DFT results

ZrB12 in Fm-3m; revTPSS; unit-cell volume (52 atoms): 399.9 Å³
YSc5N6 in C2/m; r2SCAN; unit cell volume (Z = 2): 288.2 Å³
NiAu5In4 in C2/m; PBEsol; unit cell volume (20 atoms): 398.1 Å³
BiYTe8 in P4mm; rev-vdW-DF2; cell volume: 315.2 Å³; number of atoms in the cell: 10